Compound & Space group & Theory & Result \\
\hline
AgAt & F-43m & HISS & volume of the conventional unit cell (8 atoms) 311.9 Å³ \\
F6MgMn2 & R-3 & DFT (r2SCAN) & volume of the conventional unit cell (hexagonal axes, 27 atoms) 403.1 Å³ \\
CdHg4S6Zn & Cm & PET-OMat-S (machine-learned potential) & volume of the conventional unit cell 613.8 Å³; number of formula units Z 2 \\
Ag2CdSe2SiTe2 & C2 & r2SCAN+rVV10 & volume of the conventional unit cell (Z = 2) 446.2 Å³; volume per atom 27.89 Å³ \\
CdHgSe2 & P3m1 & DFT (PBE) & volume of the conventional unit cell 121.4 Å³; number of formula units Z 1; volume per atom 30.36 Å³ \\
Ca7PbSe6S2 & P4/mmm & r2SCAN+rVV10 & volume of the conventional unit cell (Z = 1) 408.3 Å³ \\
BaGa2GeS6 & P1 & DFT (r2SCAN) & volume of the conventional unit cell 236.6 Å³; number of formula units Z 1; volume per atom 23.66 Å³ \\
clausthalite (PbSe) & - & DFT (LDA) & volume of the conventional unit cell 219.9 Å³; number of formula units Z 4 \\
AlAuLi2Sb2 & I-42d & hybrid DFT (HSE06) & volume of the conventional unit cell 516.0 Å³; number of formula units Z 4 \\
AgAuPt2 & P2/m & EAM (force field) & volume of the conventional unit cell (Z = 1) 62.27 Å³ \\
IrPtSi2Zn4 & P-6m2 & DFT (r2SCAN) & volume of the conventional unit cell (8 atoms) 118.6 Å³ \\
IrPd2Y8 & C2/m & DFT (r2SCAN) & volume of the conventional unit cell 576.2 Å³; number of atoms in the cell 22; volume per atom 26.19 Å³ \\
AsHf2Te & R3m & DFT (r2SCAN) & volume of the conventional unit cell (hexagonal axes, Z = 3) 264.7 Å³ \\
CuGaTe4Zn2 & I-42m & MACE-MPA-0 (machine-learned potential) & volume of the conventional unit cell (16 atoms) 466.6 Å³; volume per atom 29.16 Å³ \\
MoSeTe & P63mc & r2SCAN+rVV10 & volume of the conventional unit cell (Z = 2) 137.8 Å³ \\
Au2BiCu2Sn & I4mm & DFT (PBEsol) & volume of the conventional unit cell 224.9 Å³; number of atoms in the cell 12 \\